{"compound": "Z phase (CrNbN)", "system": "+1.6% biaxial strain in the (100) plane, other dimensions held", "method": "PBEsol+DMFT", "γ [mJ/(mol K²)]": 3.180}
{"compound": "NiNaO2 (100) surface", "space_group": "Pmmn", "system": "11.2 Å film", "method": "PBEsol+DMFT", "γ [mJ/(mol K²)]": 18.696}
{"compound": "Co4YBaP4", "space_group": "P4/mmm", "system": "at 3 GPa", "method": "PBEsol+DMFT", "γ [mJ/(mol K²)]": 25.90}
{"compound": "TiHfAsP", "space_group": "P63mc", "method": "PBEsol+DMFT", "γ [mJ/(mol K²)]": 3.228}